DFT results

FO$_4$PTi (C2/c) | HSE06 | computed band gap 4.30 eV
Rb3DyNb2O8 (P-3m1) | HSE06 (remark: 4f levels left out) | computed band gap 5.94 eV
Ba2CaBiO5 (Cmc21) | HSE06 | computed band gap 0.00 eV
WPd6Cu (P4/mmm) | r2SCAN | computed band gap 0.00 eV
C$_4$NbScZr$_2$ (P2/m) | PBEsol | computed band gap 0.00 eV
L21 AlCo$_2$Fe, +2.4% biaxial strain in the (110) plane | HSE06 | computed band gap 0.00 eV
Ag$_2$B$_2$SeTe$_3$ (C2), +1.5% biaxial strain in the (001) plane | PBEsol | computed band gap 0.96 eV
GaK$_6$P$_5$ (Pmmn) | HSE06 | computed band gap 0.73 eV
GaHNaSb (P3m1) | HSE06 | computed band gap 1.43 eV
GeO$_5$SrV (C2/c) | HSE06 | computed band gap 2.36 eV
AgSe$_2$Y (C2/m) | GW (G0W0 from r2SCAN) | computed band gap 2.87 eV
In$_3$Ru (P4$_2$/mnm) | HISS | computed band gap 0.57 eV
AcO$_2$SeY (P4mm) | HSE06 | computed band gap 4.03 eV
BaLiMoN$_3$ (Cmcm) | HSE06 | computed band gap 1.41 eV
BiGe$_2$SbSe$_5$ (R3m) | r2SCAN+rVV10 (remark: doubtful: the gap is so narrow that the bands may be crossed or inverted) | computed band gap 0.11 eV
Be$_2$MgTe$_3$ (Cmc2$_1$) | HSE06 | computed band gap 3.15 eV